Within r2SCAN meta-GGA, spinel TiCrCuS4 [Imma] (remark: other calculations of this phase find no net moment) is found to have a net magnetic moment of 2.99 μB per formula unit.

hexagonal MnFrCl3 [P63/mmc] was studied in HSE06 hybrid DFT (remark: not the ground state), where its net magnetic moment equals 5.0 μB per formula unit.

CsAg2I3 [Cmcm] was studied in r2SCAN meta-GGA, where its magnetic moment equals 0.00 μB/formula unit.

Within r²SCAN+rVV10, tetragonal SnAl2PdBa [P4/nmm] is found to have a net magnetic moment of 0.00 μB per formula unit.

Within r2SCAN meta-GGA, tetragonal CoYLa2Sr [P4/mmm] is found to have a total spin moment per formula unit of 0.00 μB.

orthorhombic Th4CSe3 [Cmmm] was studied in r2SCAN meta-GGA, where its net moment equals 0.00 μB/formula unit.

Within r²SCAN+rVV10, hexagonal CrNaRbO4 [P63] is found to have a magnetic moment per formula unit of 0.00 μB.

cubic AlRuCrHf [F-43m] was studied in r²SCANh, where its magnetic moment equals 3.0 μB per formula unit.

orthorhombic InAsO3 [Pnma] was studied in r2SCAN meta-GGA, where its total spin moment equals 0.00 μB/formula unit.

Within r2SCAN meta-GGA, AcNbO4 [P21/c] is found to have a magnetic moment of 0.00 μB/formula unit.

RbUO3Cl [P21/m] was studied in r2SCAN meta-GGA, where its total magnetic moment per formula unit equals 0.00 μB.

AgS2Cl6 [P-1] was studied in r²SCAN+rVV10, where its total spin moment equals 0.00 μB per formula unit.

Within r²SCAN+U, orthorhombic PuRaO4 [Pbcm] is found to have a net magnetic moment of 2.00 μB per formula unit.

Within DFT (PBEsol), La2ZnVO6 [R-3] (remark: another spin order may be lower) is found to have a magnetic moment per formula unit of 1.0 μB.

Within DFT (PBEsol), orthorhombic CuNi [Pmmn] is found to have a total magnetic moment per formula unit of 0.29 μB.

Within r2SCAN meta-GGA, tetragonal AlOs2Re3WV3 [I4/mmm] is found to have a net magnetic moment of 0.00 μB per formula unit.

Within r²SCAN+U+rVV10, monoclinic CrMn2BrCl5 [Cm] (remark: the magnetic order is undecided) is found to have a net moment of 0.00 μB/formula unit.

tetragonal Mg2LaSi2 [P4/mmm] was studied in r2SCAN meta-GGA, where its magnetic moment equals 0.00 μB per formula unit.

Within r2SCAN meta-GGA, orthorhombic Fe2NiCo [Imm2] (remark: another spin order may be lower) is found to have a total magnetic moment of 7.71 μB per formula unit.

triclinic Nb3AlO6 [P1] was studied in r2SCAN meta-GGA, where its total magnetic moment per formula unit equals 0.00 μB.

Within r²SCAN+rVV10, cubic WZrCu6S8 [F-43m] is found to have a magnetic moment of 0.00 μB per formula unit.

orthorhombic CdAuEu [Pnma] was studied in DFT (PBE), where its total magnetic moment per formula unit equals 0.00 μB.

monoclinic MgS2O7 [P21] was studied in r2SCAN meta-GGA, where its net magnetic moment equals 0.00 μB/formula unit.

Within r²SCAN+rVV10, trigonal YbSiBr6 [P-31m] (remark: the magnetic order is undecided) is found to have a magnetic moment of 0.00 μB per formula unit.